First-principles data

Compound & Symmetry & Case & experimental value & Theory & net magnetization [Bohr magnetons per atom] \\
\hline
Ba4Sr8Ca & R-3m & - & - & DFT (LDA) & 0.0 \\
Y2Mn2Co15 & R-3m & - & - & DFT-r2SCAN & 1.7 \\
Cs20Ag2Cu8GeNb8MoTe40 & C2 & - & - & DFT-r2SCAN & 0.0 \\
HoFe3B2 & P6/mmm & - & - & DFT-PBEsol & 1.2 \\
Li2Ba4Cd3P6 & Cmcm & - & - & DFT-r2SCAN & 0.0 \\
Hf2ZrGa2 & P4/mbm & - & - & DFT-r2SCAN & 0.0 \\
Mn2HfSnO6 & R3 & - & - & r²SCAN+U & 0.0 \\
Sc2Tc2O7 & Fd-3m & - & - & DFT-r2SCAN & 0.0 \\
Ag2NpO2(PO4)2 & C2/m & - & - & DFT-r2SCAN & 0.1 \\
NdPt2Zn3 & P6/mmm & - & - & DFT-PBEsol & 0.6 \\
MnZn & P4/mmm & up-up-down spin configuration & - & WC & 0.4 \\
Cu3Au-type PtNi3 & - & +3% strain along [110], no Poisson relaxation & unstrained PtNi3 (Cu3Au type (L1_2), ordered, Pm-3m): saturation moment per atom = 0.38 μB (annealed, ordered; extrapolated to 0 K) & optPBE-vdW & 0.6 \\
CrTiO3 & P-1 & - & - & r²SCAN+U & 0.0 \\
CoIrPt2Cu2 & C2/m & 1 + 1 superlattice & - & BEEF-vdW & 0.4 \\
TaFeAl2 & C2/m & - & - & DFT-r2SCAN & 0.0 \\
SrCu2GeSe4 & Ama2 & - & - & HSEsol & 0.0 \\